Computed values

compound  symmetry  method  remark  result
SiSn  P4122  rVV10  -  energy of formation 0.17 eV/atom
monoclinic Au<sub>2</sub>InGa  C2/m  DFT-r2SCAN  -  states at the Fermi level per eV per atom of its element (Au 5d) 0.076; states at the Fermi level per eV per atom of its element (In 5s) 0.14; states at the Fermi level per eV per atom of its element (In 5p) 0.32; states at the Fermi level per eV per atom of its element (Ga 4s) 0.13; states at the Fermi level per eV per atom of its element (Ga 4p) 0.36
GeTe2  I-42d  r²SCAN+SOC  The undoped crystal's own electrons and holes change the coefficient by 10 μV/K or more up to 10¹⁹ per cm³ at 600 K and up to 10²⁰ at 900 K, and the second set's often at heavier doping and lower temperature too. Those values, of which some even have their sign reversed, hang on the gap, and on giving electrons and holes the same relaxation time. r2SCAN usually makes a gap too narrow. HSE06 gives these bands a gap of 0.61 eV  undoped Seebeck coefficient (300 K) -26 μV/K; undoped Seebeck coefficient (600 K) -38 μV/K; undoped Seebeck coefficient (900 K) -33 μV/K
orthorhombic Hf<sub>2</sub>Rh<sub>5</sub>Pt  Pbam  DFT-r2SCAN  -  absorption of a small sphere in water (400 to 700 nm) 11 μm²/μm³; absorption of a small sphere in water (700 to 1350 nm) 4.0 μm²/μm³
Mg4GeSe6  Cc  DFT-HSE06  -  theoretical least direct gap 2.04 eV; theoretical band gap with spin-orbit coupling 2.02 eV
tetragonal MoNiGe<sub>2</sub>  P4mm  DFT-r2SCAN  -  energy of formation 0.18 eV/atom
F-43m CdS(110) on Pbam Ca2SnO4(010)  -  r²SCAN+rVV10  -  work of separation 1.44 J/m²; shortest distance across 2.22 Å; interface dipole 2.29 eV
orthorhombic GaTa<sub>4</sub>Te<sub>6</sub>Se<sub>2</sub>  Imm2  r²SCAN+rVV10  -  electron mass (along a) 0.83 m_e; electron mass (along b) 0.96 m_e; electron mass (along c) 1.3 m_e
orthorhombic PbO (lead(II) oxide)  Pmn2<sub>1</sub>  r²SCAN+rVV10 and r²SCAN  signs depend on the cell's orientation  piezoelectric stress coefficient (e15) -3.65 C/m²; piezoelectric stress coefficient (e24) 0.05 C/m²; piezoelectric stress coefficient (e31) -1.75 C/m²; piezoelectric stress coefficient (e32) -0.19 C/m²; piezoelectric stress coefficient (e33) -4.25 C/m²
tetragonal Cs<sub>2</sub>PtH<sub>2</sub>  I4/mmm  vdW-DF3-opt2  -  highest zone-centre vibration of the computed cell 1934 cm⁻¹
monoclinic Ag<sub>2</sub>CdSiTe<sub>3</sub>S  Cm  r²SCAN+rVV10  -  net moment 0.00 μB/atom
orthorhombic Fe<sub>2</sub>OBr<sub>2</sub>  Fddd  DFT-HSE06  -  sizes of the largest moments within atomic spheres (Fe) 3.39 μB